Cs$_3$As$_2$Cl$_9$ [P-3m1] by MACE-MPA-0+D3(BJ) (machine-learned potential) => volume 30.8 Å³ per atom
Ti$_2$VIr [P4/mmm] by DFT (r2SCAN) => N(E$_F$) with SOC 0.87 per eV per atom, cohesive energy with SOC 5.71 eV/atom
Nb$_5$Ga [P2/m], +1.5% uniaxial deformation along [100] by DFT (r2SCAN) => density of electronic states g(E) within roughly 0.2 eV on either side of the Fermi level 0.830 states/eV per atom
HfSn$_4$Se$_{10}$ [P-3m1], -4.5% uniaxial deformation along [1-100] by rev-vdW-DF2 => volume 25.6 Å³ per atom
Sc$_5$Ir$_4$In [P4/mmm] by PET-OMat-S (machine-learned potential) => formation energy -0.91 eV/atom
La3GaO6 [Cmc21], interstitial Na by r2SCAN, against HSE06's band edges => E$_C$ − E$_D$ 1.36 eV, acceptor level above the VBM 4.12 eV, depth ΔE of the deepest defect level from the closer of E$_c$ and E$_v$ 1.36 eV
Pm-3m ScF3(110) on P4/nmm LaCuOS(102) by r2SCAN+rVV10 with HSE06 band edges => VBO (ScF$_3$ − LaCuOS) -5.64 eV, CBO (ScF$_3$ − LaCuOS) 0.30 eV
SrRh$_2$Ga$_2$ [Fddd] by HSE06+SOC => undoped electrical conductivity over relaxation time along the c axis at 300 K 2.3 ×10¹⁸ per Ω m s, undoped electrical conductivity over relaxation time along the c axis at 600 K 11 ×10¹⁸ per Ω m s, undoped electrical conductivity over relaxation time along the c axis at 900 K 28 ×10¹⁸ per Ω m s